According to r2SCAN + spin-orbit coupling, Ta3MnAl2C [Fd-3m] has a spin contribution to the magnetization of 0.27 T.
According to r2SCAN + spin-orbit coupling, Ag2CrF7 [C2/c, no. 15] has a spin contribution to the magnetization of 0.09 T.
At the r2SCAN + spin-orbit coupling level, CrCuS3Tl [P2_1/m, no. 11] shows a spin contribution to the magnetization of 0.22 T.
At the r2SCAN + spin-orbit coupling level, Ni2PdPt [Cmmm] shows a spin contribution to the magnetization of 0.55 T.
At the r2SCAN + spin-orbit coupling level, MnNi3 [P6_3/mmc, no. 194] shows a spin contribution to the magnetization of 1.50 T. Measurements on MnNi3 (Pm-3m) find a saturation magnetisation of 1.13 T (aged for maximum atomic ordering, approximate value).
At the r2SCAN + spin-orbit coupling level, FeNi6Sb [P-6m2] shows a spin contribution to the magnetization of 0.74 T.
At the r2SCAN + spin-orbit coupling level, Ni6Pd6Y [Immm, no. 71] shows a spin contribution to the magnetization of 0.35 T.
According to r2SCAN + spin-orbit coupling, FeNi2Ti [P4/mmm, no. 123] has a spin contribution to the magnetization of 0.46 T.
According to r2SCAN + spin-orbit coupling, Co2Ni7 [P-31m, no. 162] has a spin contribution to the magnetization of 1.07 T.
According to r2SCAN + spin-orbit coupling, MnNi14Ta [P4/mmm, no. 123] has a spin contribution to the magnetization of 0.73 T.
At the r2SCAN + spin-orbit coupling level, B6Co21In2 [Fm-3m, no. 225] shows a spin contribution to the magnetization of 1.14 T.
According to r2SCAN + spin-orbit coupling, C8H18MnN16O6 [P-1, no. 2] has a spin contribution to the magnetization of 0.13 T.
At the r2SCAN + spin-orbit coupling level, Co4CuSc [F-43m, no. 216] shows a spin contribution to the magnetization of 0.95 T.
According to r2SCAN + spin-orbit coupling, C16H24MnN6O10S4 [P-1, no. 2] has a spin contribution to the magnetization of 0.10 T.
At the r2SCAN + spin-orbit coupling level, Ni2Pd3Pt [C2/m] shows a spin contribution to the magnetization of 0.43 T.
According to r2SCAN + spin-orbit coupling, H2MnO10P2V [P-1, no. 2] has a spin contribution to the magnetization of 0.28 T.